DFT results

Task: estimate the r²SCAN+D3(BJ)-ATM result for Ba₃Hf₂O₇ (I4/mmm).
Answer: volume of the conventional unit cell (Z = 2) 377.6 Å³

Q: What does PET-MAD-S 1.6+D3(BJ) (machine-learned potential) give for In₈Te₂Se₃S₃ (Pm)?
A: The volume of the conventional unit cell (16 atoms) is 476.2 Å³.

Task: estimate the GAM result for Mo2RhPt (Pmmm).
Answer: volume of the conventional unit cell (4 atoms) 60.29 Å³ and volume per atom 15.07 Å³

Q: What does DFT-PBEsol give for In₃Al₅N₈ (Cm)?
A: The volume of the conventional unit cell is 389.6 Å³ and the number of formula units Z is 2.

Q: What does vdW-DF3-opt2 give for HfPt₂S₆ (R3̄)?
A: The volume of the conventional unit cell (hexagonal axes, 27 atoms) is 540.6 Å³.

Q: What does DFT-PBE give for Nd2Co5Zn2 (R-3m)?
A: The volume of the conventional unit cell (hexagonal axes, Z = 6) is 848.9 Å³ and the volume per atom is 15.72 Å³.

Q: What does DFT (r2SCAN) give for Ag₅Se (P6̄2m)?
A: The volume of the conventional unit cell is 108.4 Å³, the number of atoms in the cell is 6 and the volume per atom is 18.07 Å³.

Q: What does vdW-DF2 give for TaTi₂N₃ (P31m)?
A: The volume of the conventional unit cell is 159.6 Å³ and the number of atoms in the cell is 12.

Task: estimate the DFT (r2SCAN) result for YSc₃ (Imm2).
Answer: volume of the conventional unit cell 216.8 Å³ and number of atoms in the cell 8

Task: estimate the r²SCAN+U result for herbertsmithite (Cu₃Zn(OH)₆Cl₂).
Answer: volume of the conventional unit cell (hexagonal axes, 54 atoms) 568.1 Å³

Q: What does DFT (r2SCAN) give for PbC₄O₄ (I4₁/amd)?
A: The volume of the conventional unit cell is 560.9 Å³ and the number of atoms in the cell is 36.

Task: estimate the DFT-PBEsol result for Ruddlesden–Popper Sr₄Ti₃O₁₀.
Answer: volume of the conventional unit cell (Z = 2) 424.9 Å³

Q: What does r²SCAN+D3(BJ) give for La8AuZn2 (C2/m)?
A: The volume of the conventional unit cell (Z = 2) is 669.5 Å³ and the volume per atom is 30.43 Å³.

Task: estimate the DFT (r2SCAN) result for half-Heusler YNiBi.
Answer: volume of the conventional unit cell 268.3 Å³ and number of formula units Z 4

Task: estimate the BEEF-vdW result for K₂BaO₂ (P3̄m1).
Answer: volume of the conventional unit cell (5 atoms) 117.1 Å³

Q: What does r²SCAN+rVV10 give for Ga₄SnAs₂S (I4̄2m)?
A: The volume of the conventional unit cell is 377.6 Å³ and the number of atoms in the cell is 16.